{"formula": "Cd3 S5 Se1 Zn3", "sg": "P3m1, trigonal", "xc": "DFT-r2SCAN", "conventional cell volume [Å³]": 275.1, "number of formula units Z": 1}
{"formula": "As3 Ba1", "sg": "P2_1/c, monoclinic", "xc": "PET-MAD-S 1.6 (machine-learned potential)", "conventional cell volume (16 atoms) [Å³]": 465.0}